| Formula | Symmetry | Theory | Atomic volume [Å³/atom] |
|---|---|---|---|
| intermetallic YCu5Au7 | Imm2 | r2SCAN | 16.1 |
| Ta4Nb4Au | I4/mmm | r2SCAN | 17.9 |
| MnFeGe (manganese iron germanide) | P-62m | r2SCAN | 13.1 |
| intermetallic Cs2K2ZnBi2 | R-3m | SOGGA | 47.2 |